Computed values

crystal & space group & functional & net magnetization [T] & spin polarisation at the Fermi level [%] \\
\hline
monoclinic Pa6PS5 & C2/m, no. 12 & r²SCAN & 0.093 & 30 \\
VRh5Zn4 & P4/mmm & r²SCAN & 0.073 & 27 \\